First-principles data

crystal & theory & impact ionisation threshold for electrons [eV] \\
\hline
GaAs (1 µm, 1e15 cm⁻³ doping) & golden-rule ionisation rates on PBE orbitals with energies matched to HSE06 & 3.29 \\